PBEsol+DMFT run on Cu2CrSnS4 (P-42m, no. 111) finished: largest screened d-shell local moment in the paramagnetic phase = 4.195 Bohr magnetons, maximum instantaneous local moment of a d shell = 4.296 Bohr magnetons